{"compound": "BiPtS3", "space_group": "P3", "method": "PET-MAD, harmonic, on a structure that the potential relaxed and DFT didn't", "ω_upper/ω_lower of the lowest phonon gap (MLIP, 1 if none)": 1, "vibrational zero-point energy calculated with a machine learning force field [meV atom⁻¹]": 34.8, "MLIP vibrational entropy S_vib at 298 K [J/(mol K)]": 170.0}